Simulation summary

rhombohedral PbSnGe2 (R3m); RPBE; unit cell volume (hexagonal axes, 12 atoms): 395.8 Å³
hexagonal AgAu5 (P-6m2); HISS; unit cell volume: 105.6 Å³; number of formula units Z: 1
CuAgB2C8N8 (F-43m); SevenNet-l3i5 (machine-learned potential); unit cell volume (80 atoms): 1397 Å³
TlNb2S4 (R-3m); r2SCAN+rVV10; unit cell volume (hexagonal axes): 438.5 Å³; number of atoms in the cell: 21
orthorhombic RhGa2CuS5 (Cmc2_1); r2SCAN+rVV10; unit cell volume (108 atoms): 2028 Å³
orthorhombic ZnPb2SSe2 (Imm2); MACE-MPA-0 (machine-learned potential); unit cell volume (Z = 2): 341.7 Å³
orthorhombic SnCs5P3 (Pnma); DFT-r2SCAN; unit cell volume (Z = 4): 1441 Å³
Nb2CSb MAX phase (P6_3/mmc); DFT (LDA); unit cell volume: 123.7 Å³; number of atoms in the cell: 8
tetragonal Lu2Si4TaNbO16 (P-4m2); MACE-MPA-0 (machine-learned potential); unit cell volume: 266.9 Å³; number of formula units Z: 1
tetragonal Bi5SnLa8 (I-4); r2SCAN+rVV10; unit cell volume: 955.4 Å³; number of formula units Z: 2
orthorhombic FeMn2Zr2Si (Cmcm); DFT-r2SCAN; unit cell volume (24 atoms): 363.8 Å³
hexagonal Sc5Ge3 (P6_3/mcm); SCAN; unit cell volume (16 atoms): 318.4 Å³
orthorhombic SnGa2MgN4 (Pmm2); DFT-HSE06; unit cell volume: 100.9 Å³; number of formula units Z: 1; volume per atom: 12.61 Å³
trigonal Mg4GeSiO8 (P3m1); MACE-MPA-0 (machine-learned potential); unit cell volume: 155.6 Å³; number of formula units Z: 1; volume per atom: 11.12 Å³
hexagonal IrZrP (P-62m); PET-MAD-S 1.6 (machine-learned potential); unit cell volume (Z = 3): 139.4 Å³; volume per atom: 15.49 Å³
hexagonal BTe3O3F15 (P6_3/m); r2SCAN+rVV10; unit cell volume (44 atoms): 604.1 Å³
monoclinic BeSr3SiP4 (C2); DFT-r2SCAN; unit cell volume (Z = 4): 841.7 Å³
monoclinic In3ZrHf2Mg6 (C2/m); DFT-PBEsol; unit cell volume (Z = 2): 497.5 Å³
spinel Cr2CdO4 (Fd-3m); DFT-PBEsol; unit cell volume: 626.1 Å³; number of atoms in the cell: 56; volume per atom: 11.18 Å³
RbGeO6I (P312); MS0; unit cell volume (Z = 1): 141.8 Å³
rhombohedral FeNi3 (R-3m); DFT-PBE; unit cell volume (hexagonal axes, 12 atoms): 133.3 Å³
Na3ZnO(PO4) (P21); DFT-r2SCAN; unit cell volume: 528.4 Å³; number of atoms in the cell: 40
cubic RuAl3Sc4 (Im-3m); DFT-PBE; unit cell volume (16 atoms): 296.8 Å³
triclinic Pb2V2O11Se2 (P-1); optB88-vdW; unit cell volume (34 atoms): 483.1 Å³
orthorhombic CoNbSi (Pnma); DFT-PBEsol; unit cell volume (12 atoms): 156.8 Å³
cubic SnZrPbBaO6 (F-43m); WC; unit cell volume: 561.1 Å³; number of atoms in the cell: 40
hexagonal AuBaSb (P6_3/mmc); DFT-PBE; unit cell volume: 191.0 Å³; number of formula units Z: 2; volume per atom: 31.83 Å³
Ca2CdN2 (I4/mmm); DFT-PBEsol; unit cell volume: 168.5 Å³; number of formula units Z: 2; volume per atom: 16.85 Å³
orthorhombic PtK2Sb2 (Cmcm); AM05; unit cell volume: 648.0 Å³; number of atoms in the cell: 20; volume per atom: 32.40 Å³
Cs2TeO4 (I4/mmm); DFT-PBEsol (remark: doubtful: it relaxed to a cell whose proportions differ from the given one's by over 8%); unit cell volume (Z = 2): 252.8 Å³
monoclinic Mg4AsPN6 (Cm); r2SCAN+D3(BJ); unit cell volume: 269.5 Å³; number of atoms in the cell: 24
rhombohedral Zr2PS2 (R-3m); r2SCAN+rVV10; unit cell volume (hexagonal axes, Z = 3): 314.5 Å³